Simulation summary

Crystal	Space group	Theory	Result	experimental value
orthorhombic La2GeB2O8	Pbcn	r²SCAN shifted to the HSE06 gap	long-wavelength index of refraction 1.84; high-frequency dielectric constant 3.39; refractive index at 589 nm 1.86; birefringence in the long-wavelength limit 0.043; refractive-index anisotropy at 589 nm 0.046; reciprocal dispersive power 57	-
beta-cesium tin tribromide	-	r²SCAN+rVV10 shifted to the HSE06 gap	long-wavelength index of refraction 2.40; high-frequency dielectric constant 5.76; refractive index at 589 nm 2.62; birefringence in the long-wavelength limit 0.137; refractive-index anisotropy at 589 nm 0.099; direct absorption onset at α = 1 μm⁻¹ 1.07 eV	-
tetragonal NaMg2AlS4	I-42m	r²SCAN shifted to the HSE06 gap	long-wavelength index of refraction 1.97; high-frequency dielectric constant 3.88; refractive index at 589 nm 2.03; birefringence in the long-wavelength limit 0.002; refractive-index anisotropy at 589 nm 0.006; reciprocal dispersive power 24	-
orthorhombic barium peroxide	Pnma	r²SCAN shifted to the HSE06 gap	long-wavelength index of refraction 1.84; high-frequency dielectric constant 3.39; refractive index at 589 nm 1.87; birefringence in the long-wavelength limit 0.089; refractive-index anisotropy at 589 nm 0.093; reciprocal dispersive power 43	BaO2 (I4/mmm): refractive index 1.775 (at 589 nm, middle principal value)
orthorhombic RbLi6(BO3)2F	Pnma	r²SCAN shifted to the HSE06 gap	long-wavelength index of refraction 1.53; high-frequency dielectric constant 2.33; refractive index at 589 nm 1.54; birefringence in the long-wavelength limit 0.040; refractive-index anisotropy at 589 nm 0.042; reciprocal dispersive power 72	-
hexagonal barium telluride	P63/mmc	r²SCAN+rVV10 shifted to the HSE06 gap	long-wavelength index of refraction 2.31; high-frequency dielectric constant 5.35; refractive index at 589 nm 2.51; birefringence in the long-wavelength limit 0.042; refractive-index anisotropy at 589 nm 0.029; direct absorption onset at α = 1 μm⁻¹ 2.80 eV	BaTe (cubic, Fm-3m): refractive index 2.44 (at 589 nm, 298 K); BaTe (rock-salt, Fm-3m): electronic permittivity 5.3
monoclinic Ba2SiTe2Se2	P21/m	r²SCAN+rVV10 shifted to the HSE06 gap	long-wavelength index of refraction 2.46; high-frequency dielectric constant 6.05; refractive index at 589 nm 2.65; birefringence in the long-wavelength limit 0.135; refractive-index anisotropy at 589 nm 0.192; direct absorption onset at α = 1 μm⁻¹ 2.79 eV	-
rhombohedral ThH2I2	R-3m	r²SCAN shifted to the HSE06 gap + spin-orbit coupling	long-wavelength index of refraction 2.42; high-frequency dielectric constant 5.88; refractive index at 589 nm 2.58; birefringence in the long-wavelength limit 0.007; refractive-index anisotropy at 589 nm 0.013; direct absorption onset at α = 1 μm⁻¹ 2.73 eV	-
tetragonal CuMg30MnO32	P4/mmm	r²SCAN+U shifted to the HSE06 gap	long-wavelength index of refraction 1.73; high-frequency dielectric constant 2.98; refractive index at 589 nm 1.96; birefringence in the long-wavelength limit 0.069; refractive-index anisotropy at 589 nm 0.382; direct absorption onset at α = 1 μm⁻¹ 2.23 eV	-
hexagonal RbNiH3	P63/mmc	r²SCAN shifted to the HSE06 gap	long-wavelength index of refraction 2.10; high-frequency dielectric constant 4.42; refractive index at 589 nm 2.35; birefringence in the long-wavelength limit 0.887; refractive-index anisotropy at 589 nm 1.355; direct absorption onset at α = 1 μm⁻¹ 2.93 eV	-
tetragonal Li3PaO4	I4/mmm	r²SCAN shifted to the HSE06 gap	long-wavelength index of refraction 1.89; high-frequency dielectric constant 3.59; refractive index at 589 nm 1.92; birefringence in the long-wavelength limit 0.084; refractive-index anisotropy at 589 nm 0.085; reciprocal dispersive power 45	-
tetragonal Cs2TcICl5	I4mm	r²SCAN+rVV10 shifted to the HSE06 gap	long-wavelength index of refraction 1.97; high-frequency dielectric constant 3.88; refractive index at 589 nm 2.09; birefringence in the long-wavelength limit 0.108; refractive-index anisotropy at 589 nm 0.178; direct absorption onset at α = 1 μm⁻¹ 2.74 eV	-
triclinic C18H10O4	P-1	r²SCAN+rVV10 shifted to the HSE06 gap	long-wavelength index of refraction 2.18; high-frequency dielectric constant 4.75; birefringence in the long-wavelength limit 1.254; refractive-index anisotropy at 589 nm 3.964; direct absorption onset at α = 1 μm⁻¹ 2.14 eV; calculated energy difference ΔE (absorption onset minus band gap) 0.17 eV	-
KZnAuSe2	Cmme	r²SCAN+rVV10 shifted to the HSE06 gap	long-wavelength index of refraction 2.44; high-frequency dielectric constant 5.94; refractive index at 589 nm 2.64; birefringence in the long-wavelength limit 0.164; refractive-index anisotropy at 589 nm 0.299; direct absorption onset at α = 1 μm⁻¹ 2.60 eV	-
orthorhombic Rb2Te3	Pnma	r²SCAN+rVV10 shifted to the HSE06 gap	long-wavelength index of refraction 2.78; high-frequency dielectric constant 7.70; refractive index at 589 nm 4.21; birefringence in the long-wavelength limit 1.297; refractive-index anisotropy at 589 nm 3.475; direct absorption onset at α = 1 μm⁻¹ 1.94 eV	-
monoclinic Rb3Ca2US6	C2/m	r²SCAN+rVV10 shifted to the HSE06 gap	long-wavelength index of refraction 2.05; high-frequency dielectric constant 4.21; refractive index at 589 nm 2.13; birefringence in the long-wavelength limit 0.055; refractive-index anisotropy at 589 nm 0.070; reciprocal dispersive power 18	-